First-principles data

| crystal | space group | functional | result |
|---|---|---|---|
| Hf2NbO2N3 | Cmcm, no. 63 | DFT-HSE06 | unit cell volume (32 atoms) 430.1 Å³ |
| NaLa3SnSe3 | Pm-3m, no. 221 | r2SCAN+rVV10 | unit cell volume 241.6 Å³; number of atoms in the cell 8 |
| PbSnCl6 | Pmma | rVV10 | unit cell volume (16 atoms) 464.6 Å³; volume per atom 29.04 Å³ |
| AlB2-type TaB2 | P6/mmm | DFT-PBEsol | unit cell volume (3 atoms) 27.16 Å³; volume per atom 9.054 Å³ |
| Tl8Bi | I4/mmm, no. 139 | DFT-r2SCAN | unit cell volume 550.1 Å³; number of atoms in the cell 18 |
| strontium aluminate | P21, no. 4 | DFT-PBEsol | unit cell volume (28 atoms) 381.4 Å³ |
| BeAlGeN3 | Cmc21 | DFT-r2SCAN | unit cell volume 231.6 Å³; number of atoms in the cell 24 |
| W2Al | P42/mnm, no. 136 | PET-OMat-S (machine-learned potential) | unit cell volume 463.6 Å³; number of atoms in the cell 30 |